K2HfB2O6 (R-3m, #166) by r²SCAN → energy spacing of the two uppermost valence bands 0.28 eV
barium indium gallium germanide (Ba2In3Ga4Ge) (P-4m2, #115) by r²SCAN → optical absorption per unit volume of a small spherical particle in water between 400 and 700 nm 13 μm²/μm³, optical absorption per unit volume of a small spherical particle in water between 700 and 1350 nm 4.3 μm²/μm³
AgTaO3 (R3c), at 300 K by r²SCAN → ρc_v 2.82 MJ/(m³ K), cubic anharmonicity of the forces at classical thermal amplitudes as a percentage of the harmonic term 16
Mg2Ni3Cu intermetallic (R-3m, #166) by r²SCAN → spectral reflectance R(λ) at 450 nm 47 %, spectral reflectance R(λ) at 550 nm 63 %, spectral reflectance R(λ) at 633 nm 64 %, spectral reflectance R(λ) at 650 nm 65 %
copper manganese tin sulfide (CuMnSnS4) (Imma, #74) by r²SCAN → mean Cu on-site force constant 65 N/m, mean Mn on-site force constant 117 N/m, mean Sn on-site force constant 165 N/m, mean S on-site force constant 122 N/m
La2Cu3 intermetallic (Cmce, #64) by r²SCAN → real part of the dielectric function at 633 nm -12, imaginary relative permittivity (2nk) at 633 nm 18
trigonal BiPO4(0001) with a rhombohedral Sr2NBr(0001) overlayer by r2SCAN+rVV10 → work of separation per unit area 0.82 J/m2, shortest film–substrate distance 2.65 angstrom, interface dipole Δ 0.82 eV
Ni2TiSn (P63/mmc), 119Sn Mössbauer spectrum by r²SCAN → Sn IS vs. CaSnO3 or SnO2 1.45 mm/s, ΔEQ(Sn) -1.82 mm/s, zz component of the Sn electric-field-gradient tensor in its principal axis system 22.0 ×10²¹ V/m², electric field gradient asymmetry η at the tin nucleus 0.00
Al2BeSiN4 (I-42m, #121), Va(Al) defect, at the defect's most favorable μ limit by r2SCAN with HSE06 band edges → formation energy E_f of the defect with charge +3 for a Fermi level at the top of the valence band 3.23 eV, formation energy E_f of the defect with charge +2 for a Fermi level at the top of the valence band 4.88 eV, formation energy E_f of the defect with charge -2 for a Fermi level at the top of the valence band 12.13 eV, formation energy E_f of the defect with charge -3 for a Fermi level at the top of the valence band 15.84 eV
Mg8B5N10I (Imma, #74), Va(B) defect, site multiplicity 8, Wyckoff letter h, frac. coords 0 0.11 0.1 by r2SCAN with HSE06 band edges → 0–0 transition energy for hole capture starting from charge state +1 2.08 eV, ΔEb (classical, nonradiative hole capture, q = +1) 0.00 eV
MgTiCu4 intermetallic (P4/mmm, #123) by r²SCAN → mean Bader charge on magnesium atoms 1.56 e, mean Bader charge on titanium atoms 1.35 e, mean Bader charge on copper atoms -0.73 e
copper gold indium sulfide (CuAuIn2S4) (Fmm2, #42) by r²SCAN (remark: signs depend on the cell's orientation) → electronic contribution to the Pockels coefficient r42 -1.73 pm/V, electronic contribution to the Pockels coefficient r33 -1.55 pm/V, electronic contribution to the Pockels coefficient r51 2.47 pm/V, electronic contribution to the Pockels coefficient r23 -2.02 pm/V, electronic contribution to the Pockels coefficient r13 2.38 pm/V